Simulation summary

| Compound | Space group | System | Theory | Remark | Result |
|---|---|---|---|---|---|
| Tl2ScInBr6 | #148 | - | r2SCAN+rVV10 | - | formation energy -1.3 eV/atom |
| Ta3V2W4 | P-3m1 | - | DFT (r2SCAN) | - | plasma frequency 6.06 eV; rms Fermi velocity 5.10 ×10⁵ m/s; resistivity times mean free path 7.53 ×10⁻¹⁶ Ω m²; lowest plasma frequency 5.47 eV; highest plasma frequency 6.34 eV; resistivity times mean free path along best axis 6.99 ×10⁻¹⁶ Ω m² |
| NaCdAs | #187 | - | hybrid DFT (HSE06) | - | density of states within about 0.2 eV of the Fermi level 0.038 states/eV per atom |
| Rb2KPbBr6 | P21/c | - | r2SCAN+rVV10 | - | magnetic moment 0.0 μB/atom |
| B-Ta2O5 | #15 | titanium interstitial | r2SCAN with HSE06 band edges | - | zero phonon line (hole capture at charge +3) 3.43 eV; relaxation energy (hole capture at charge +3) 0.95 eV; mean phonon energy (hole capture at charge +3) 71 meV; lower bound on the Huang Rhys factor (hole capture at charge +3) 13.3; classical barrier to nonradiative capture (hole capture at charge +3) 1.63 eV; emission peak if radiative (hole capture at charge +3) 2.48 eV |
| NaScSSe | P3m1 | - | DFT (PBEsol) | without LO-TO splitting | highest zone-center phonon 323 cm-1 |
| Ag2RuF6 | #12 | - | DFT (r2SCAN) | - | depth of absorption at 30.4 nm by TDDFT 13.3 nm; depth of absorption at 58.4 nm by TDDFT 11.7 nm; reflectance at 30.4 nm by TDDFT 1 %; reflectance at 58.4 nm by TDDFT 3.66 % |
| Hg3Cd5S8 | #160 | - | DFT (r2SCAN) | - | lowest optical phonon at the zone centre (negative if imaginary) 15.66 cm⁻¹; mean lattice thermal conductivity at 300 K 1.784 W/(m K); lattice thermal conductivity across the c axis at 300 K 2.045 W/(m K); lattice thermal conductivity along the c axis at 300 K 1.260 W/(m K); mean lattice thermal conductivity at 300 K with a single isotope of each element 1.808 W/(m K) |
| BiAlAsO6 | P-31c | - | r2SCAN with spin–orbit coupling | The undoped crystal's own electrons and holes change the coefficient by 10 μV/K or more up to 10²¹ per cm³ at 300 K, up to 10²¹ at 600 K and up to 10²¹ at 900 K, and the second set's often at heavier doping and lower temperature too. Those values hang on the overlap, and on giving electrons and holes the same relaxation time. r2SCAN can close a real gap. HSE06 gives these bands no gap | undoped carriers of each sign (300 K) 5.1e+20 per cm³; undoped carriers of each sign (600 K) 8e+20 per cm³; undoped carriers of each sign (900 K) 1.1e+21 per cm³ |
| BaAgW2O8 | #2 | - | DFT (r2SCAN) | - | volume 15 Å³/atom |
| Sb2SeS2 | #12 | hole transport | HSE06 with spin–orbit coupling | - | highest power factor over relaxation time (with a coefficient of at least 100 microvolt per K, 300 K) 6.9 ×10¹⁰ W/(m K² s) |
| Ru2TiSi | P4/mmm | - | DFT (r2SCAN) | - | volume 13 Å³/atom |
| BaPt2P3 | #14 | phosphorus vacancy, 4e (0.07, 0.12, 0.57), under optimal growth conditions for forming this defect | r2SCAN with HSE06 band edges | further charges may be stable | formation energy with Fermi level at valence band top (charge +3) 1.11 eV; formation energy with Fermi level at valence band top (charge +1) 1.53 eV |
| In2Se | #194 | neutral indium vacancy, 24-atom supercell | optB88-vdW | - | density of states within about 0.4 eV of the Fermi level 0.163 states/eV per atom |
| TiMnCoSn | #216 | - | HISS | - | Poisson's ratio (Hill average) 0.218; longitudinal speed of sound in a polycrystal 6.814 km/s; transverse speed of sound in a polycrystal 4.090 km/s; elastic Debye temperature 568.0 K |
| ZrSeHI | - | free-standing 2D crystal, 2L, θ = 180°, Se atop I | DFT-LDA | - | binding energy of the two layers 0.095 J/m² |